Compound, Symmetry, Theory, Result
NaClF2, "R-3m, no. 166", r2SCAN, "unit-cell volume (hexagonal axes, 12 atoms) 201.2 Å³"
W2NbZrGe2, "P4mm, no. 99", PET-OMAD-S (machine-learned potential), unit-cell volume (Z = 1) 100.7 Å³
Th3BaCN3, "Pm-3m, no. 221", PBE, unit-cell volume (Z = 1) 152.0 Å³
Sn2ZrS6, "C2/m, no. 12", HSE06+D3(BJ), unit-cell volume (Z = 2) 392.6 Å³
AlSF, "P3m1, no. 156", rVV10, unit-cell volume (Z = 1) 57.72 Å³
CuSiO3, Imm2, PBEsol, unit-cell volume 172.5 Å³; number of atoms in the cell 20
Sn2Sc2Li, "P4/mbm, no. 127", PBE, unit-cell volume 228.4 Å³; number of atoms in the cell 10
Ga2PAs, P3m1, r2SCAN, unit-cell volume 86.76 Å³; number of formula units Z 1
PbCaS2, "Cmmm, no. 65", r2SCAN+rVV10, unit-cell volume 1580 Å³; number of formula units Z 16; volume per atom 24.69 Å³
NiCoRuGe6, "P3m1, no. 156", MACE-MPA-0 (machine-learned potential), unit-cell volume (9 atoms) 144.6 Å³; volume per atom 16.07 Å³
GeOSe, P213, PBE, unit-cell volume (12 atoms) 188.0 Å³
Sn4SSe2Te, "Pmm2, no. 25", PET-MAD-S 1.6 (machine-learned potential), unit-cell volume 232.2 Å³; number of formula units Z 1; volume per atom 29.03 Å³
perovskite AlTi3C, -, SCAN, unit-cell volume (Z = 1) 72.21 Å³
SrSiSO2, P4/mmm, r2SCAN, unit-cell volume (Z = 1) 65.91 Å³
Li7O3, "Pmmn, no. 59", r2SCAN, unit-cell volume (Z = 4) 382.8 Å³; volume per atom 9.570 Å³
Ti2ScSrBa2O9, "P-3m1, no. 164", mBEEF, unit-cell volume 198.6 Å³; number of formula units Z 1
Bi2Ge2O7, Fd-3m, HSE06, unit-cell volume (Z = 8) 1041 Å³
H2InI5, "P1, no. 1", r2SCAN+D4, unit-cell volume 295.5 Å³; number of formula units Z 1
Pb3SnSe4, "R3m, no. 160", PET-OMAD-S (machine-learned potential), "unit-cell volume (hexagonal axes, 24 atoms) 674.4 Å³"
CuBS2, "P21/c, no. 14", r2SCAN, unit-cell volume 237.0 Å³; number of atoms in the cell 16
ordered Zr0.5Ti0.5Al3, "Fm-3m, no. 225", r2SCAN, unit-cell volume 521.9 Å³; number of atoms in the cell 32
InF3, R-3c, r2SCAN, unit-cell volume (hexagonal axes) 354.5 Å³; number of atoms in the cell 24
ZnCdS2, "P3m1, no. 156", r2SCAN, unit-cell volume 89.52 Å³; number of formula units Z 1
ZrHf2Cu6As6, "P-31m, no. 162", r2SCAN, unit-cell volume 254.8 Å³; number of atoms in the cell 15; volume per atom 16.98 Å³
Sr3SnOSe4, Pna21, r2SCAN, unit-cell volume (36 atoms) 955.1 Å³
Ni5SiTe2, "I4/mmm, no. 139", r2SCAN+rVV10, unit-cell volume (16 atoms) 248.8 Å³
SiGe4C, "P3m1, no. 156", PBEsol, unit-cell volume 111.9 Å³; number of formula units Z 1
GaAlIn8P6Sb4, "C2, no. 5", PBEsol, unit-cell volume 1108 Å³; number of formula units Z 2
In2ScGaN4, "Cm, no. 8", r2SCAN, unit-cell volume 184.7 Å³; number of formula units Z 2
CdI2-type CoI2, -, vdW-DF-cx, unit-cell volume 78.00 Å³; number of formula units Z 1; volume per atom 26.00 Å³
Mg2Bi2Te5, "P-3m1, no. 164", rev-vdW-DF2, unit-cell volume 280.4 Å³; number of atoms in the cell 9
CoCu, Amm2, PBEsol, unit-cell volume 130.3 Å³; number of atoms in the cell 12